At the r2SCAN, quasi-harmonic to first order, at constant pressure, with the electrons' part, if any level, Al shows a constant-pressure heat capacity Cp at room temperature computed with the r2SCAN functional of 23.4 J/(mol K). In the lab, it shows a heat capacity of 24.3 J/(mol K) (fcc, 298 K).
According to r2SCAN, Ca2Rh5GaGe2 in P4/mbm has an energy above the convex hull of 49 meV atom⁻¹, a cohesion energy of 4.88 eV atom⁻¹, a density of states at the Fermi level of 0.34 per eV per atom, an unrenormalised electronic heat capacity coefficient of 8.0 mJ/(mol K²) and a mass per unit volume of 8.22 g/cm³.
At the r2SCAN level, the Y-Re compound YRe2 in P63/mmc shows an energy above the convex hull of 0.0 meV atom⁻¹, a cohesion energy of 6.63 eV atom⁻¹, a density of states at the Fermi level of 0.71 per eV per atom, an unrenormalised electronic heat capacity coefficient of 5.01 mJ/(mol K²), a mass per unit volume of 13.75 g/cm³ and a spin-orbit-corrected formation energy per atom of -0.233 eV atom⁻¹. Experimentally, it has a formation enthalpy of -0.4691 eV/atom (298 K).
At the r2SCAN level, SrY2Ag2 in P4/mbm shows an energy above the convex hull of 134 meV atom⁻¹, a cohesion energy of 3.28 eV atom⁻¹, a density of states at the Fermi level of 1.04 per eV per atom, an unrenormalised electronic heat capacity coefficient of 12.20 mJ/(mol K²) and a mass per unit volume of 5.62 g/cm³.
According to harmonic phonons (r2SCAN, with PBEsol+U's Born charges), NiHfF6 (nickel hafnium fluoride) in R-3 has an upper-to-lower edge frequency ratio of the lowest phonon band gap (r2SCAN, 1 if no gap) of 1.37, a phonon zero-point energy computed with the r2SCAN functional of 51.4 meV atom⁻¹, a r2SCAN phonon entropy Sph(298 K) of 201.6 J/(mol K) and a lattice specific heat at 298 K in the harmonic approximation (r2SCAN) of 167.2 J/(mol K).
At the harmonic phonons in HSE06 (as a correction to r2SCAN's) level, BaZrO3 (barium zirconium oxide) in I4/mcm shows a HSE06 ratio of the top to the bottom of the first phonon gap (1 if gapless) of 1.03, a zero-point vibrational energy calculated with HSE06 of 52.3 meV atom⁻¹, a vibrational entropy at 298 K (HSE06) of 127.5 J/(mol K) and an isochoric phonon heat capacity at 298 K (harmonic, HSE06 hybrid functional) of 104.0 J/(mol K). Measurements on BaZrO3 (Pm-3m) find a heat capacity of 24.31 cal/(mol K) (298 K). Measurements on BaZrO3 (cubic, Pm-3m) find a standard entropy of 124.7 J/(mol K) (298 K).
At the r2SCAN level, BaTiN2 (barium titanium nitride) in P4/nmm shows a heat capacity at constant volume (50 K) of 17.2 J/(mol K), a heat capacity at constant volume (100 K) of 37.2 J/(mol K), a heat capacity at constant volume (200 K) of 64.8 J/(mol K), a heat capacity at constant volume (298 K) of 78.8 J/(mol K), a heat capacity at constant volume (600 K) of 93.2 J/(mol K) and a heat capacity at constant volume (1000 K) of 97.2 J/(mol K).
According to r2SCAN, harmonic, at constant volume, Al2SiO5 in Imm2 has a lattice specific heat at 298 K in the harmonic approximation (r2SCAN) of 121.6 J/(mol K). In the lab, Al2SiO5 (sillimanite, Pnma) shows a heat capacity of 30.45 cal/(mol K) (298 K).
According to r2SCAN, MgTiTa in P4/nmm has an energy above the convex hull of 69 meV atom⁻¹, a cohesion energy of 4.72 eV atom⁻¹, a density of states at the Fermi level of 0.80 per eV per atom, an unrenormalised electronic heat capacity coefficient of 5.67 mJ/(mol K²), a mass per unit volume of 7.29 g/cm³ and a spin-orbit-corrected formation energy per atom of 0.064 eV atom⁻¹.
At the r2SCAN+rVV10 level, a-Ge8As12S80 (remark: a learned potential made the glass) shows a vibrational contribution to the entropy at room temperature of 3.92 k_B per atom and a zero-point energy of 41.7 meV atom⁻¹.
At the r2SCAN level, MgIr4Si6 (magnesium iridium silicide) in I-42m shows an energy above the convex hull of 74 meV atom⁻¹, a cohesion energy of 5.91 eV atom⁻¹, a density of states at the Fermi level of 0.11 per eV per atom, an unrenormalised electronic heat capacity coefficient of 3.0 mJ/(mol K²), a mass per unit volume of 9.11 g/cm³ and a spin-orbit-corrected formation energy per atom of -0.602 eV atom⁻¹.
At the PBEsol+DMFT level, Sc3RhIn2 in P4/mmm shows a Sommerfeld coefficient γ of 10.056 mJ/(mol K²).